With PET-MAD, harmonic, at constant volume, on a structure that the potential relaxed and DFT didn't, we obtain for BaTiP2 in P4/nmm a harmonic vibrational heat capacity at T = 298 K using a machine-learning force field (MLFF) of 90.4 J/(mol K).

With PET-OMat, harmonic, at constant volume, on a structure that the potential relaxed and DFT didn't, we obtain for LaCoHf2N4 in Immm a harmonic vibrational heat capacity at T = 298 K using a machine-learning force field (MLFF) of 158.4 J/(mol K).

Calculations on niccolite (nickel monoarsenide) (NiAs) (element: Ni) with a learned potential, harmonic, at constant volume, without any electrons' part, on a structure that the potential relaxed and DFT didn't yield a harmonic vibrational heat capacity at T = 298 K using a machine-learning force field (MLFF) of 46.8 J/(mol K).

With PET-MAD, harmonic, at constant volume, on a structure that the potential relaxed and DFT didn't, we obtain for LaSc2NbS6 in Cmcm a harmonic vibrational heat capacity at T = 298 K using a machine-learning force field (MLFF) of 224 J/(mol K).